Computed values

| crystal | symmetry | method | remark | result |
|---|---|---|---|---|
| AgFeIr2 | Fm-3m | PBEsol+SOC | another spin order may be lower | net magnetic moment 3.41 μB per formula unit |
| KIn4Cl5 | I-4 | r2SCAN+rVV10 | - | net magnetic moment per f.u. 0.00 μ_B |
| Eu4SeTe3 | No. 166 | DFT-HSE06 | another spin order may be lower | net moment 28.0 μB/formula unit |
| GeB2O5 | No. 14 | DFT-HSE06 | - | net magnetic moment 0.00 μB per formula unit |
| LiPd3Si2 | Imm2 | DFT-r2SCAN | - | total magnetic moment per formula unit 0.00 μB |
| EuIr2Si2 | No. 139 | DFT-r2SCAN | the magnetic order is undecided | magnetic moment 0.00 μB per formula unit |
| Ba3Ge2S7 | P21/c | r2SCAN+rVV10 | - | net moment 0.00 μB/formula unit |
| FePtSi2 | No. 123 | SCAN | another spin order may be lower | total magnetic moment 1.55 μB/formula unit |
| K3TeO3F3 | No. 146 | r2SCAN+rVV10 | - | magnetic moment 0.00 μB/formula unit |
| KSiBO4 | R3 | DFT-r2SCAN | - | net magnetic moment per f.u. 0.00 μ_B |
| LuSnGe | No. 63 | DFT-r2SCAN | - | magnetic moment 0.00 μB per formula unit |
| K4AgPu3Se8 | No. 166 | r2SCAN+rVV10 | - | magnetic moment 13.00 μB per formula unit |
| CsAuZn2 | No. 160 | r2SCAN+rVV10 | - | magnetic moment 0.00 μB per formula unit |
| PuOF | P4/nmm | r2SCAN+SOC | other calculations of this phase find no net moment | magnetic moment 4.85 μB per formula unit |
| NaBe4N3 | No. 123 | DFT-r2SCAN | - | net moment per formula unit 0.00 μB |
| quaternary Heusler MnRhCoSn | No. 216 | TPSS | - | total spin moment 5.03 μB/formula unit |
| Ti2FeAl3 | No. 166 | AM05 | - | net moment per formula unit 1.23 μB |
| FeMnNi3 | No. 63 | DFT-r2SCAN | another spin order may be lower | total magnetic moment per formula unit 8.98 μB |
| WFe2 | No. 139 | DFT-r2SCAN | - | net moment 4.13 μB/formula unit |
| AgCdPS4 | No. 82 | DFT-r2SCAN | - | total spin moment per formula unit 0.00 μB |
| Cu2CdSiTe2S2 | No. 42 | r2SCAN+rVV10 | - | magnetic moment 0.00 μB/formula unit |
| V4Ge2C | P-62m | DFT-r2SCAN | - | total spin moment 0.01 μB per formula unit |
| CuTh4Se3 | No. 139 | r2SCAN+rVV10 | - | magnetic moment 0.00 μB per formula unit |
| Al2CS | No. 164 | DFT-r2SCAN | - | total spin moment per formula unit 0.00 μB |